Computed values

compound	space group	theory	result
intermetallic Pd5Cu	Cmmm	r2SCAN	unit cell volume (12 atoms) 173.4 Å³
Nb2CN	P-6m2	PBEsol	unit cell volume (Z = 2) 85.62 Å³
mercury zinc telluride Hg2ZnTe3	Cc	HSE06	unit cell volume (24 atoms) 793.2 Å³
CsNaSr6Nb16O32	Pm	r²SCANh	unit cell volume 773.4 Å³; number of formula units Z 1
rock-salt scandium nitride	Fm-3m	PBEsol	unit cell volume (8 atoms) 89.47 Å³
Lu4S3O4	Amm2	r²SCAN+D3(BJ)	unit cell volume 344.9 Å³; number of atoms in the cell 22
intermetallic LaPdZn2Al	Imm2	HSEsol	unit cell volume (10 atoms) 194.7 Å³; volume per atom 19.47 Å³
intermetallic ScHfAu2	Fm-3m	r2SCAN	unit cell volume (16 atoms) 310.0 Å³
Be2BPN4	I-4	HSE06	unit cell volume 114.6 Å³; number of formula units Z 2; volume per atom 7.160 Å³
sodium thallium bromide NaTl3Br4	Cmmm	MACE-MPA-0 (machine-learned potential)	unit cell volume 580.3 Å³; number of atoms in the cell 16; volume per atom 36.27 Å³
barium gold zinc phosphide Ba3Au2Zn2P4	P-3m1	optPBE-vdW	unit cell volume 275.5 Å³; number of atoms in the cell 11
titanium niobium carbide Ti3Nb2C4	C2/m	PBEsol	unit cell volume 204.8 Å³; number of formula units Z 2; volume per atom 11.38 Å³
intermetallic ZrPd3	Pm-3m	r2SCAN	unit cell volume 63.92 Å³; number of formula units Z 1; volume per atom 15.98 Å³
mercury molybdenum telluride HgMo2Te4	P-3m1	r²SCAN+rVV10	unit cell volume (Z = 2) 365.3 Å³
molybdenum silicide MoSi	P2_13	PET-MAD-S 1.6 (machine-learned potential)	unit cell volume 113.4 Å³; number of formula units Z 4; volume per atom 14.17 Å³
Li3FeAl2O6	I-42d	r²SCAN+U	unit cell volume 499.7 Å³; number of atoms in the cell 48; volume per atom 10.41 Å³